orthorhombic Cu1 Eu1 S3 Sc1 (Cmcm)
functional: DFT-r2SCAN
me* (DOS): 1.3 m0
electron effective density of states (Nc) at room temperature: 3.8e+19 per cm³
E(next same-spin CB) − E(lowest CB): 0.21 eV
hole density-of-states effective mass: 34 m0
hole effective density of states (Nv) at room temperature: 5e+21 per cm³
VB1–VB2 splitting in the spin channel of the VBM: 0.00 eV

orthorhombic F3 Sb1 (Ama2)
functional: PET-OMAD-S+D3(BJ) (machine-learned potential)
softest optical mode frequency at q = 0 (negative if unstable): 61.89 cm⁻¹

monoclinic N2 Nd4 Se3 (C2/c)
functional: DFT-r2SCAN
lattice vibrational free energy at 50 K: 36 meV atom⁻¹
lattice vibrational free energy at 100 K: 31 meV atom⁻¹
lattice vibrational free energy at 200 K: 11 meV atom⁻¹
lattice vibrational free energy at 298 K: -19 meV atom⁻¹
lattice vibrational free energy at 600 K: -153 meV atom⁻¹
lattice vibrational free energy at 1000 K: -390 meV atom⁻¹

orthorhombic As2 Cs2 Li1 Lu1 (Ibam)
functional: r2SCAN+rVV10
cesium 5p occupation number per atom: 5.9
centroid of the occupied Cs 5p PDOS (E_VBM = 0): -9.51 eV
lutetium 5d occupation number per atom: 2.0
lutetium 4f occupation number per atom: 14
centroid of the occupied Lu 4f PDOS (E_VBM = 0): -4.32 eV
arsenic 4s occupation number per atom: 1.6